Simulation summary

At the r2SCAN meta-GGA level, W$_{3}$PN$_{2}$ [P$\bar{6}$2c, hexagonal] shows a volume of the unit cell (12 atoms) of 141.5 Å³. According to WC, layered LiCoO2 [R-3m] has a unit cell volume (hexagonal axes) of 96.76 Å³ and a number of atoms in the cell of 12. At the r2SCAN meta-GGA level, MgHgZn$_{2}$S$_{4}$ [I$\bar{4}$, tetragonal] shows a conventional cell volume of 348.3 Å³ and a number of formula units Z of 2. At the r2SCAN meta-GGA level, LiBa2GaO4 [P3221] shows a cell volume of 393.1 Å³ and a number of formula units Z of 3. According to r2SCAN meta-GGA, ScAlSn [I4/mmm, tetragonal] has a unit cell volume of 252.0 Å³ and a number of atoms in the cell of 12. At the DFT (PBEsol) level, monoclinic Al$_{2}$Mo$_{3}$O$_{12}$ shows a cell volume V of 2093 Å³ and a number of formula units Z of 8. At the MACE-MPA-0 (machine-learned potential) level, NbW$_{5}$Mo$_{4}$ [P4/mmm, tetragonal] shows a conventional cell volume (10 atoms) of 160.6 Å³. At the SevenNet-l3i5 (machine-learned potential) level, Zn$_{4}$Te$_{3}$S [P$\bar{4}$3m, cubic] shows a conventional cell volume of 216.8 Å³ and a number of formula units Z of 1. According to r2SCAN meta-GGA, LaYP$_{2}$ [P4/mmm, tetragonal] has a volume of the unit cell (Z = 1) of 102.0 Å³. At the r2SCAN+D3(BJ) level, Hf3TiO8 [C2/m] shows a volume of the unit cell of 286.4 Å³ and a number of formula units Z of 2. According to DFT (PBE), CoNi$_{3}$Ge$_{4}$ [R3, rhombohedral] has a volume of the conventional unit cell (hexagonal axes, Z = 3) of 312.4 Å³ and a volume per atom of 13.02 Å³. According to r2SCAN+SOC, NbIrCo [P63/mmc] has a volume of the conventional unit cell of 82.90 Å³ and a number of formula units Z of 2. At the DFT (PBE) level, rock-salt SnTe [Fm-3m] shows a unit cell volume of 263.7 Å³ and a number of formula units Z of 4. According to r2SCANh, HgZn$_{3}$S$_{4}$ [Pmn2$_{1}$, orthorhombic] has a volume of the conventional unit cell of 335.5 Å³, a number of formula units Z of 2 and a volume per atom of 20.97 Å³. According to PET-MAD-S 1.6 (machine-learned potential), CaGa$_{2}$ [P6/mmm, hexagonal] (remark: doubtful: it relaxed to a cell whose proportions differ from the given one's by over 8%) has a cell volume of 68.14 Å³ and a number of atoms in the cell of 3. According to HSE06 hybrid DFT, CrAg$_{3}$Te$_{4}$ [P$\bar{4}$3m, cubic] has a volume of the conventional unit cell (8 atoms) of 278.2 Å³ and a volume per atom of 34.77 Å³. At the r2SCAN meta-GGA level, B2 TiPt [Pm$\bar{3}$m, cubic] shows a volume of the conventional unit cell of 31.60 Å³ and a number of formula units Z of 1. At the SevenNet-l3i5 (machine-learned potential) level, PbSiGe$_{6}$ [I$\bar{4}$, tetragonal] shows a cell volume (16 atoms) of 404.0 Å³. According to r2SCAN meta-GGA, CsAgTa$_{2}$O$_{6}$ [R3m, rhombohedral] has a cell volume (hexagonal axes, 30 atoms) of 401.1 Å³. At the PET-OMat-S+D3(BJ) (machine-learned potential) level, Sb$_{3}$GaSeS$_{3}$Te$_{2}$ [Cm, monoclinic] shows a volume of the conventional unit cell (20 atoms) of 513.3 Å³. According to r2SCAN meta-GGA, CsZnSb [F$\bar{4}$3m, cubic] has a volume of the conventional unit cell (12 atoms) of 423.6 Å³. At the DFT (PBEsol) level, α-Co$_{3}$Sn$_{2}$ shows a unit cell volume of 286.6 Å³ and a number of atoms in the cell of 20. According to r2SCAN meta-GGA, Ca$_{2}$Pt$_{2}$Ga [C2/c, monoclinic] has a cell volume V (Z = 4) of 422.0 Å³. According to DFT (PBEsol), TaP [I4$_{1}$md, tetragonal] has a unit cell volume (Z = 4) of 123.7 Å³. At the r2SCAN+rVV10 level, PbGeBr4 [P2/m] shows a unit cell volume of 192.2 Å³, a number of atoms in the cell of 6 and a volume per atom of 32.04 Å³. According to r2SCAN meta-GGA, Zr$_{6}$N$_{6}$TeS$_{2}$ [P$\bar{3}$1m, trigonal] has a unit cell volume (Z = 1) of 230.9 Å³. At the HSE06 hybrid DFT level, KGaTe2 [I-42d] shows a volume of the conventional unit cell of 592.0 Å³ and a number of formula units Z of 4. At the r2SCAN+rVV10 level, BrCl [Cmcm] shows a unit cell volume (Z = 4) of 224.9 Å³. At the r2SCAN meta-GGA level, Nb$_{3}$Mo$_{4}$ [R$\bar{3}$, rhombohedral] shows a unit cell volume (hexagonal axes, 42 atoms) of 694.3 Å³. According to MACE-MPA-0 (machine-learned potential), NaSbO3 [P4/mbm] has a cell volume V (10 atoms) of 119.4 Å³. According to rVV10, HfZrPtTe$_{6}$ [Cm, monoclinic] has a unit-cell volume of 546.6 Å³ and a number of atoms in the cell of 18. At the HISS level, SnGeO$_{4}$ [P$\bar{4}$2$_{1}$m, tetragonal] shows a cell volume of 124.5 Å³ and a number of formula units Z of 2.